First-principles data

CoTi<sub>2</sub> (Fm-3m); PBEsol; lowest optical phonon frequency at Γ (imaginary shown as negative) 246.2 1/cm
half-Heusler lithium zinc arsenide (F-43m), at 16 GPa; PBEsol; lowest optical phonon frequency at Γ (imaginary shown as negative) 243.8 1/cm; average lattice thermal conductivity at 300 K 19.72 W m-1 K-1; average κ<sub>L</sub> at 300 K (isotopically pure) 20.35 W m-1 K-1
titanium orthosilicate (TiSiO<sub>4</sub>) (F-43m); rigid-ion Morse (force field); lowest optical phonon frequency at Γ (imaginary shown as negative) 81.16 1/cm
montroydite (mercuric oxide); PBE+D3(BJ); lowest optical phonon frequency at Γ (imaginary shown as negative) 35.41 1/cm; average ε<sub>∞</sub> 6.152